Simulation summary

Compound  Space group  Theory  Result
HgCd5O6  C2/m  GW (G₀W₀@HSE06)  QP weight at the VBM 0.76; quasiparticle weight at the conduction band minimum 0.83
AgGa2AsSe2  I-4m2  GW (G₀W₀@r2SCAN)  QP weight at the VBM 0.71; quasiparticle weight at the conduction band minimum 0.73
Pb5ZrTi4O15  Cmm2  GW (G₀W₀@r2SCAN)  QP weight at the VBM 0.77; calculated Eg^SOC 3.58 eV
SrTi4O8  P-1  GW (G₀W₀@r2SCAN)  QP weight at the VBM 0.62; quasiparticle weight at the conduction band minimum 0.69
HfRuIrGa  F-43m  GW (G₀W₀@HSE06)  QP weight at the VBM 0.78; quasiparticle weight at the conduction band minimum 0.74
CuBe2GaTe4  I-42m  GW (G₀W₀@r2SCAN)  QP weight at the VBM 0.76; quasiparticle weight at the conduction band minimum 0.79
BaAgNiF6  C2  GW (G₀W₀@r2SCAN)  QP weight at the VBM 0.53; quasiparticle weight at the conduction band minimum 0.65